Computed values

## Rb2Ag4S3 [C2/m], interstitial H, in the growth that favours it most
r2SCAN with HSE06 band edges results
formation energy at the VBM for charge state +1: 0.68 eV
formation energy at the VBM for charge state -1: 2.25 eV

## monoclinic HfPa₈S₁₇ [C2/m, no. 12]
DFT (r2SCAN) results
atomic volume: 22.8 Å³/atom

## orthorhombic CaK₄Si₃O₉ [Ama2, no. 40]
DFT (r2SCAN) results
ΔE_hull: 0.0 meV per atom
atomization energy per atom: 5.43 eV atom⁻¹
crystallographic density Dx: 2.83 g cm⁻³

## tetragonal ordered YPt₂Ge₀.₅Si₁.₅ [P4̄m2, no. 115]
DFT (r2SCAN) results
unscreened free-carrier plasma energy ħω_p: 4.97 eV
smallest principal value of unscreened ħω_p: 3.58 eV
lowest plasmon excitation energy: 18.23 eV
−ε1/ε2 at 633 nm: 0.17
solar absorptivity of the opaque material: 43 %
daylight transmittance of a 10 nm film: 37 %

## monoclinic GeSb₄S₇ [P2₁/m, no. 11], F incorporated on the S sublattice (FS), site 2e at 0.39 0.25 0.04
hybrid DFT (HSE06) results
(+/−) transition level above the valence band: 1.45 eV
(+/−) transition level below the conduction band: 0.18 eV

## tetragonal Al₂Ni₃ [P4/mmm, no. 123]
DFT (r2SCAN) results
net spin moment: 0.05 μ_B/atom

## monoclinic AsS₂ [C2/m, no. 12]
r2SCAN+rVV10 results
electron effective mass: 0.50 m₀

## YSc3O6 [Ia-3], interstitial Sc
hybrid DFT (HSE06) results
PL band width W(300 K) for hole capture by the +2 state: 0.56 eV

## monoclinic Ru₃Sc₂Si₄ [C2/c, no. 15]
DFT (r2SCAN) results
formation energy: -0.93 eV atom⁻¹

## monoclinic Sb₅Se₅S₂ [C2/m, no. 12]
r2SCAN+rVV10 results
Sb-5s N(EF) per eV per Sb atom: 0.008
Sb-5p N(EF) per eV per Sb atom: 0.31
Se-4p N(EF) per eV per Se atom: 0.055
S-3p N(EF) per eV per S atom: 0.061

## rhombohedral ZnCdMgSe₃ [R3m, no. 160], on the lattice of MgCdZnS3
DFT (r2SCAN) results
frequency of the lowest Γ-point optical mode (negative values denote imaginary frequencies): 10.77 cm⁻¹

## 1L WSSe (S side down)/Co(101̄0)
r2SCAN+rVV10 results
work per unit area to rigidly separate the interface: 1.098 J m-2
interlayer distance: 2.078 angstrom
WF of the contact: 4.828 eV
change in vacuum level upon adsorption of the 2D material: -0.953 eV